Simulation summary

Formula & Space group & Functional & Result \\
\hline
CrRuCN & R3m & PBE & unit cell volume (hexagonal axes) 116.6 Å³; number of atoms in the cell 12; volume per atom 9.718 Å³ \\
CaMgPt & Pnma & r2SCAN & volume of the unit cell (Z = 4) 259.6 Å³; volume per atom 21.63 Å³ \\